Calculated properties

## AgIn3Sb2Te2 (P-4m2), (101) surface, ending in Sb over In, Sb and In
r2SCAN+rVV10 results
work function: 5.43 eV

## CsPd2Rh2O8(0 0 1) slab (Cmcm)
r²SCAN results
work function: 3.37 eV

## Nb9Ge2Sb(10-12) slab (P-3c1)
r²SCAN results
work function: 3.72 eV

## ZnMn4O8(0001) slab (R-3m), terminated by half a plane of Zn over 4 O
r²SCAN results
work function: 5.26 eV

## NbCuGa2(1 0 0) slab (P4/mmm), terminated by NbGa over CuGa
r²SCAN results
work function: 4.08 eV

## Mg3Si2, (100) film, about 8 Å thick, with In for the outermost Mg
r²SCAN results
work function: 3.87 eV

## hexagonal Fe3Ge(0001) slab
r²SCAN results
work function: 4.70 eV

## Mg2PtGa (P63/mmc), (10-11) surface
r²SCAN results
work function: 3.40 eV

## Mn4NiAuN2(11-20) slab (P-6m2), 5.6 Å film
r²SCAN results
remark: doubtful
work function: 4.04 eV

## BaCaPt(0 0 1) slab (P4/nmm), 16.1 Å film
GGA-PBEsol results
work function: 2.56 eV

## Ti3Sn (Pm-3m), (110) surface, ending in 2 Ti over TiSn
r²SCAN results
work function: 3.45 eV

## LaPd2As2(0 0 1) slab (I4/mmm), terminated by half a plane of La over As
r²SCAN results
work function: 2.55 eV

## BaSrAg2Zn2 (P-3m1), (11-20) surface, 9.2 Å film
MS1 results
work function: 2.90 eV

## Ta4MoFe(1 1 6) slab (P4/mmm)
r²SCAN results
work function: 3.90 eV

## Hf2ZrO (Cmmm), (110) surface
r²SCAN results
work function: 3.56 eV

## WTi2VC4 (R3m), (11-20) surface, 4.5 Å film
r²SCAN results
work function: 4.22 eV